[MS-B86bl] Pt5GeSi3 in Amm2: density of states within about 0.2 eV of the Fermi level = 0.352 states/eV per atom
[r²SCAN] Ir5In2B4 in Cm: states at the Fermi level = 0.27 per eV per atom
[r²SCAN] MgHgSnS4 in Imma: mean Bader charge (Mg) = 1.70 e, mean Bader charge (Hg) = 0.63 e, mean Bader charge (Sn) = 1.70 e, mean Bader charge (S) = -1.01 e
[r²SCAN] Ca2Rh5Ga2Si in P4/mbm: electrons per atom (filled shells, Si 3p) = 2.7, band centre from the Fermi level (filled shells, Si 3p) = -3.99 eV